Simulation summary

BaGa2Ni (Cmcm); DFT (r2SCAN); C11: 124 GPa; C12: 35.9 GPa; C13: 46.1 GPa; C22: 78.4 GPa; C23: 36.9 GPa; C33: 103 GPa
half-Heusler BiPdY (F-43m); DFT (r2SCAN); magnetic moment per atom: 0.00 μB per atom
SrZn2As2 (Pnma); r2SCAN+SOC; energy separation of the spin-split valence bands: 0.00 meV; VB spin-splitting coefficient α: 0.00 eV Å; spin-splitting energy ΔE (CB): 0.00 meV; spin-splitting parameter α of the conduction band: 0.00 eV Å
Cr3Mo5 (Cmmm); DFT (r2SCAN); shear modulus G: 117 GPa; Young's modulus E: 300 GPa; Poisson's ratio ν: 0.28; density: 9.26 g/cm³; bulk modulus −V(∂P/∂V): 225 GPa; elastic anisotropy index Aᵁ: 0.29
Cu2MnSiSe4 (I-42m), -0.8% biaxial strain in the (001) plane; DFT (PBEsol); lowest ω_opt(Γ) (< 0 if imaginary): 49.78 cm⁻¹
P2SnZn (P-4m2); r2SCAN shifted to the HSE06 gap; long-wavelength index of refraction: 3.15; high-frequency dielectric constant ε_∞: 9.94; index of refraction at 589 nm: 3.60; birefringence in the long-wavelength limit: 0.068; birefringence at a wavelength of 589 nm: 0.087; direct optical absorption onset E_onset at 1 μm⁻¹: 1.42 eV [measured: P2SnZn (sphalerite, F-43m): electronic permittivity 8.3]
Ag2Pt2Ta (Cm); SevenNet-0 (machine-learned potential); formation enthalpy: -0.24 eV per atom
Ag2AlGaTe4 (I-4), Mg-on-Al substitution (Mg_Al), in the growth that favours it most; r2SCAN+rVV10 with HSE06 band edges; ΔH_f (E_F = E_VBM + E_g/2): 0.11 eV
ZrCoSn (P-62m); DFT (r2SCAN); Zr 4d orbital occupancy per atom: 3.2; occupied Zr 4d band center relative to the Fermi level: -2.34 eV; Co 3d orbital occupancy per atom: 7.9; occupied Co 3d band center relative to the Fermi level: -1.99 eV; Sn 5s orbital occupancy per atom: 1.3; occupied Sn 5s band center relative to the Fermi level: -8.35 eV
Bi2FeMgO6 (R3); r2SCAN+U; shortest Fe–O distance: 1.96 Å; shortest Mg–O distance: 2.06 Å; shortest Bi–O distance: 2.25 Å
rhodium(001) on calcium fluoride (111) (fluorite structure); r2SCAN+rVV10 (remark: this method failed a lab check: a work of adhesion's change between two substrates); interfacial cleavage energy: 0.570 J/m^2; W_ad (capped at 2γ_metal): 0.574 J/m^2; wetting angle θ: 144 degrees
AlFe2La (R-3m); DFT (r2SCAN) (remark: without LO-TO splitting); highest-frequency Γ mode without LO–TO splitting: 370 cm⁻¹